We ran PBEsol+DMFT on hexagonal Al3 Ir2 Rh1 Zr3 (P6̄2m) and found that its electronic heat capacity coefficient is 10.719 mJ/(mol K²).
We ran PBEsol+DMFT on orthorhombic ordered Hf₀.₅Ti₀.₅Ge₂ (Amm2) and found that its electronic heat capacity coefficient is 2.772 mJ/(mol K²).
When tetragonal ordered VMn₂Ge₀.₅Si₀.₅ (P4/mmm) (P4/mmm-type order, 67% pairs of dissimilar atoms) is calculated with PBEsol+DMFT, the electronic heat capacity coefficient is 17.128 mJ/(mol K²).
We ran r²SCAN+rVV10 on tetragonal Ca4 Pd3 Sb8 (P4̄m2) and found that its energy above the convex hull is 78 meV/atom, its cohesive energy is 3.67 eV/atom, its Fermi-level density of states is 0.51 per eV per atom, its bare linear specific-heat coefficient γ_b is 17.8 mJ/(mol K²), its density ρ is 6.29 g/cc and its DFT+SOC formation energy is -0.702 eV/atom.
We ran r²SCAN+U+rVV10 on cubic Fr2 I6 Mo1 (Fm3̄m) and found that its energy above the convex hull is 50 meV/atom, its Fermi-level density of states is 1.26 per eV per atom, its bare linear specific-heat coefficient γ_b is 26.73 mJ/(mol K²), its density ρ is 5.69 g/cc and its DFT+SOC formation energy is -0.996 eV/atom.
We ran r²SCAN on hexagonal H3 La1 S3 (P6₃/m) and found that its heat capacity at constant volume (50 K) is 30.8 J/(mol K), its heat capacity at constant volume (100 K) is 71.4 J/(mol K), its heat capacity at constant volume (200 K) is 112.7 J/(mol K), its heat capacity at constant volume (298 K) is 129.5 J/(mol K), its heat capacity at constant volume (600 K) is 145.6 J/(mol K) and its heat capacity at constant volume (1000 K) is 155.4 J/(mol K).
When rhombohedral Bi3 O14 Ru4 Y1 (R3̄m) is calculated with r²SCAN, the energy above the convex hull is 8 meV/atom, the cohesive energy is 4.98 eV/atom, the Fermi-level density of states is 0.26 per eV per atom, the bare linear specific-heat coefficient γ_b is 13.4 mJ/(mol K²), the density ρ is 8.20 g/cc and the DFT+SOC formation energy is -1.469 eV/atom.
We ran r²SCAN on rhombohedral Al2 Mg1 Pd1 Sc4 (R3̄m) and found that its energy above the convex hull is 20 meV/atom, its cohesive energy is 4.13 eV/atom, its Fermi-level density of states is 0.44 per eV per atom, its bare linear specific-heat coefficient γ_b is 8.32 mJ/(mol K²) and its density ρ is 3.81 g/cc.
We ran r²SCAN on orthorhombic Cu6 Sn1 Zn6 (Immm) and found that its energy above the convex hull is 77 meV/atom, its cohesive energy is 2.75 eV/atom, its Fermi-level density of states is 0.22 per eV per atom, its bare linear specific-heat coefficient γ_b is 6.8 mJ/(mol K²), its density ρ is 8.26 g/cc and its DFT+SOC formation energy is -0.024 eV/atom.
When tetragonal Co2 Mg1 Nb2 (P4/mbm) is calculated with r²SCAN, the energy above the convex hull is 94 meV/atom, the cohesive energy is 4.81 eV/atom, the Fermi-level density of states is 0.47 per eV per atom, the bare linear specific-heat coefficient γ_b is 5.50 mJ/(mol K²) and the density ρ is 7.17 g/cc.
When Pd5In3 (Pbam) is calculated with r²SCAN, the energy above the convex hull is 0.0 meV/atom, the cohesive energy is 4.04 eV/atom, the Fermi-level density of states is 0.41 per eV per atom, the bare linear specific-heat coefficient γ_b is 7.68 mJ/(mol K²) and the density ρ is 10.88 g/cc.
When Sc2TaC3 (C2/m) is calculated with r²SCAN, the energy above the convex hull is 69 meV/atom, the cohesive energy is 7.16 eV/atom, the Fermi-level density of states is 0.40 per eV per atom, the bare linear specific-heat coefficient γ_b is 5.64 mJ/(mol K²), the density ρ is 7.08 g/cc and the DFT+SOC formation energy is -0.682 eV/atom.
In experiments on Ba1 Te1 (Fm-3m), the standard entropy is 99.6 J/(mol K) (298 K). When hexagonal Ba1 Te1 (P6₃/mmc) is calculated with PBEsol, the 298.15 K entropy is 100.22 J/(mol K).
When tetragonal Ca1 Co1 Ni1 Sn2 (I4̄m2) is calculated with PBEsol+DMFT, the electronic heat capacity coefficient is 18.405 mJ/(mol K²).
When a-Ti₇₅Al₂₅ is calculated with r²SCAN (remark: a learned potential made the glass; some cells are partly ordered), the S_vib(300 K) is 3.40 k_B per atom and the zero-point vibrational energy is 39.4 meV/atom.
When cubic Ho1 Ni1 Sb1 (F4̄3m) is calculated with r²SCAN, the heat capacity at constant volume (50 K) is 24.9 J/(mol K), the heat capacity at constant volume (100 K) is 53.4 J/(mol K), the heat capacity at constant volume (200 K) is 68.4 J/(mol K), the heat capacity at constant volume (298 K) is 72.0 J/(mol K), the heat capacity at constant volume (600 K) is 74.1 J/(mol K) and the heat capacity at constant volume (1000 K) is 74.7 J/(mol K).
We ran r²SCAN+U on PaPu6O12 (R-3) and found that its energy above the convex hull is 1 meV/atom, its Fermi-level density of states is 0.63 per eV per atom, its bare linear specific-heat coefficient γ_b is 28.3 mJ/(mol K²), its density ρ is 10.66 g/cc and its density of states at the Fermi level with spin-orbit coupling is 0.76 per eV per atom.
We ran PBEsol+DMFT on MnMo7 (P4/mmm) (-0.8% biaxial strain in the (100) plane) and found that its electronic heat capacity coefficient is 25.872 mJ/(mol K²).
Experimentally, Si2 Ti1 (face-centred orthorhombic, Fddd) has a Sommerfeld coefficient of 3.36 mJ/(mol K²) (single crystal, low-temperature heat capacity). We ran PBEsol+DMFT on monoclinic Si2 Ti1 (P2₁/m) (remark: doubtful: the k-mesh, or the interpolation on it, may be too coarse) and found that its electronic heat capacity coefficient is 1.797 mJ/(mol K²).
We ran r²SCAN on monoclinic Fe2 Ni5 Zr2 (C2/m) and found that its energy above the convex hull is 36 meV/atom, its cohesive energy is 5.20 eV/atom, its Fermi-level density of states is 0.56 per eV per atom, its bare linear specific-heat coefficient γ_b is 11.88 mJ/(mol K²) and its density ρ is 8.28 g/cc.
We ran r²SCAN+U on tetragonal F1 Fe1 O1 (P4₂/m) and found that its heat capacity at constant volume (50 K) is 6.0 J/(mol K), its heat capacity at constant volume (100 K) is 23.1 J/(mol K), its heat capacity at constant volume (200 K) is 47.7 J/(mol K), its heat capacity at constant volume (298 K) is 59.4 J/(mol K), its heat capacity at constant volume (600 K) is 70.2 J/(mol K) and its heat capacity at constant volume (1000 K) is 73.2 J/(mol K).
When Gd3AlC (Pm-3m) is calculated with r²SCAN, the heat capacity at constant volume (50 K) is 47.5 J/(mol K), the heat capacity at constant volume (100 K) is 82.0 J/(mol K), the heat capacity at constant volume (200 K) is 107.0 J/(mol K), the heat capacity at constant volume (298 K) is 115.5 J/(mol K), the heat capacity at constant volume (600 K) is 122.0 J/(mol K) and the heat capacity at constant volume (1000 K) is 124.0 J/(mol K).
When Ag2CdGeTe3Se (Cm) is calculated with r²SCAN+rVV10, the entropy of lattice vibrations at 50 K is 84.8 J/(mol K), the entropy of lattice vibrations at 100 K is 174.4 J/(mol K), the entropy of lattice vibrations at 200 K is 295.2 J/(mol K), the entropy of lattice vibrations at 298 K is 371.2 J/(mol K), the entropy of lattice vibrations at 600 K is 508.0 J/(mol K) and the entropy of lattice vibrations at 1000 K is 609.6 J/(mol K).
We ran r²SCAN on hexagonal Mg14 Ni1 Sn1 (P6̄m2) and found that its energy above the convex hull is 76 meV/atom, its cohesive energy is 1.99 eV/atom, its Fermi-level density of states is 0.34 per eV per atom, its bare linear specific-heat coefficient γ_b is 12.6 mJ/(mol K²), its density ρ is 2.54 g/cc and its DFT+SOC formation energy is 0.004 eV/atom.